crystal & symmetry & theory & remark & result \\
\hline
Sc$_{2}$MgO$_{4}$ & I4/mmm, tetragonal & r2SCAN+rVV10 & - & conventional cell volume 149.7 Å³; number of formula units Z 2 \\
PdRb$_{2}$H$_{4}$ & I4/mmm, tetragonal & r2SCAN+rVV10 & - & conventional cell volume 288.5 Å³; number of formula units Z 2 \\
Co$_{2}$TiZrSb$_{2}$ & P-4m2, tetragonal & PET-OMat-S (machine-learned potential) & - & conventional cell volume 108.2 Å³; number of formula units Z 1 \\
RuTa$_{3}$ & Cmcm, orthorhombic & r²SCAN & - & conventional cell volume 267.4 Å³; number of formula units Z 4 \\
Si$_{3}$CGe$_{2}$ & I-4m2, tetragonal & DFT-LDA & - & conventional cell volume 202.3 Å³; number of atoms in the cell 12 \\
As16O41 & C2 & r²SCAN & - & conventional cell volume 1401 Å³; number of atoms in the cell 114 \\
Hg$_{2}$La & P6/mmm, hexagonal & PET-OMat-S (machine-learned potential) & - & conventional cell volume 81.20 Å³; number of atoms in the cell 3; volume per atom 27.07 Å³ \\
Mo7WN8 & C2/m & r²SCAN & - & conventional cell volume 319.9 Å³; number of atoms in the cell 32 \\
Sc$_{4}$SiSe$_{3}$ & I4/mmm, tetragonal & r²SCAN & - & conventional cell volume 326.9 Å³; number of atoms in the cell 16 \\
antifluorite Ag$_{2}$Te & - & r2SCAN+rVV10 & - & conventional cell volume (12 atoms) 293.4 Å³; volume per atom 24.45 Å³ \\
ordered WSe$_{1.5}$S$_{0.5}$ & P-6m2, hexagonal & r2SCAN+D4 & - & conventional cell volume 252.4 Å³; number of atoms in the cell 12 \\
diaspore (HAlO$_{2}$) & Pnma, orthorhombic & rSCAN & - & conventional cell volume (Z = 4) 116.3 Å³; volume per atom 7.270 Å³ \\
Cd$_{2}$Mg$_{3}$O$_{5}$ & I4/mmm, tetragonal & GGA-PBEsol & - & conventional cell volume 221.6 Å³; number of formula units Z 2; volume per atom 11.08 Å³ \\
Cs2PuBr4 & I4/mmm & r2SCAN+rVV10 & - & conventional cell volume (Z = 2) 603.1 Å³ \\
Ag & I4/mmm, tetragonal & GFN1-xTB (tight binding) & doubtful: it relaxed to a cell whose proportions differ from the given one's by over 8% & conventional cell volume 38.26 Å³; number of atoms in the cell 2; volume per atom 19.13 Å³ \\
InYN$_{2}$ & R-3m, rhombohedral & TPSS & - & conventional cell volume (hexagonal axes, Z = 3) 164.7 Å³ \\
C$_{18}$H$_{10}$Cl$_{2}$N$_{2}$O$_{4}$ & P2$_{1}$/c, monoclinic & r2SCAN+D3(BJ) & - & conventional cell volume 718.1 Å³; number of formula units Z 2 \\
Sr2PbSnO6 & C2/m & MACE-MPA-0 (machine-learned potential) & - & conventional cell volume 291.9 Å³; number of formula units Z 2 \\
ZnCu$_{3}$Te$_{4}$ & P-43m, cubic & HSE & - & conventional cell volume (Z = 1) 192.0 Å³; volume per atom 24.00 Å³ \\
Li$_{3}$NaSiO$_{4}$ & I4$_{1}$/a, tetragonal & r²SCAN & - & conventional cell volume (144 atoms) 1447 Å³; volume per atom 10.05 Å³ \\
SiGe & Imm2, orthorhombic & GGA-PBE & - & conventional cell volume 438.8 Å³; number of formula units Z 10 \\
PdLa$_{2}$RaO$_{5}$ & P4/mbm, tetragonal & r²SCAN & - & conventional cell volume (18 atoms) 286.9 Å³; volume per atom 15.94 Å³ \\
TiYTa2O8 & C2 & r²SCAN & - & conventional cell volume 273.4 Å³; number of formula units Z 2 \\
Zn$_{2}$NaKF$_{6}$ & Fm-3m, cubic & GGA-PBE & - & conventional cell volume 546.7 Å³; number of atoms in the cell 40 \\